DFT results

With HSEsol, we obtain for Pb substituting for Ga (next to 3 As and 1 Sb) in Ga3SbAs2 (space group P3m1) (8.33% Pb) (remark: doubtful) a net μ$_{spin}$ per cell of 0.000 Bohr magnetons and a maximum local spin moment of 0.000 Bohr magnetons.
Calculations on KLi$_5$Sb$_2$ (space group R$\bar{3}$m, rhombohedral) with DFT-r2SCAN yield a calculated density of 3.00 g/cm³, a formation energy ΔE$_{cp}$ relative to the most competing phases of 34 meV atom⁻¹ and an atomisation energy per atom of 2.42 eV/atom.
With r2SCAN+rVV10, we obtain for CsSnI2Cl (space group Pnma) a calculated density of 4.65 g/cm³, a formation energy ΔE$_{cp}$ relative to the most competing phases of 22 meV atom⁻¹ and an atomisation energy per atom of 2.96 eV/atom.
Calculations on CaHf$_4$As$_5$ (space group I4/m, tetragonal) with DFT-r2SCAN yield a theoretical electronic band gap of 0.00 eV.
Calculations on VNbCO (space group P3m1, trigonal) with DFT-PBEsol yield a formation enthalpy of -1.20 eV/atom.
With r2SCAN+rVV10, we obtain for NaPaKr$_2$Cl$_6$ (space group P$\bar{3}$m1, trigonal) a net spin moment of 0.00 μB/atom.
Calculations on NaTl-type LiCd with LDA (VWN) yield a N(E) within ~0.2 eV of E$_F$ of 0.328 states/eV per atom and a Fermi-surface average of v$_F$ of 10.25 10⁵ m/s.
Calculations on Bi$_{11}$Sb (space group Pm, monoclinic) with r2SCAN+D4 yield a formation enthalpy of 0.00 eV/atom.
Calculations on Ac4PbBi3 (space group Pm-3m) with r2SCAN+rVV10 yield a calculated density of 8.96 g/cm³, a formation energy ΔE$_{cp}$ relative to the most competing phases of 48 meV atom⁻¹, an atomisation energy per atom of 4.37 eV/atom and a Fermi-level density of states of 0.38 per eV per atom.
Calculations on HfWN$_2$ (space group P$\bar{6}$m2, hexagonal) with PET-OMat-S (machine-learned potential) yield an elastic stiffness constant C$_{44}$ of 171.5 GPa, an isotropic Poisson ratio (VRH) of 0.243, an isotropic aggregate V$_P$ of 6.171 km s⁻¹, a transverse sound velocity v$_t$ of the polycrystalline aggregate of 3.595 km s⁻¹ and an elastic Debye temperature θ$_D$ of 533.6 K.
Calculations on RbCo2As2 (space group I4/mmm) with DFT-r2SCAN yield a theoretical electronic band gap of 0.00 eV.
Calculations on Ni$_3$CdIn$_2$ (space group P6/mmm, hexagonal) with r2SCAN+rVV10 yield a theoretical electronic band gap of 0.00 eV.
Calculations on KBa (space group Pm$\bar{3}$m, cubic) with DFT (LDA) yield a V/N of 59.1 A^3/atom.
Calculations on neutral interstitial O (O$_{i}$) in Pb$_2$F$_2$ClBr (space group P4mm, tetragonal) (24-atom cell) with HSE06@PBE yield a theoretical maximum gap around the Fermi energy of 3.853 eV and a theoretical energy gap between occupied and unoccupied states of 3.853 eV.
With r2SCAN+rVV10, we obtain for MgICl (space group P-3m1) a calculated density of 3.69 g/cm³, a formation energy ΔE$_{cp}$ relative to the most competing phases of 71 meV atom⁻¹ and an atomisation energy per atom of 3.16 eV/atom.
Calculations on CuRhTeSe$_3$ (space group P2$_1$, monoclinic) with DFT-r2SCAN yield a calculated density of 7.33 g/cm³, a formation energy ΔE$_{cp}$ relative to the most competing phases of 11 meV atom⁻¹, an atomisation energy per atom of 3.52 eV/atom and a Fermi-level density of states of 0.26 per eV per atom.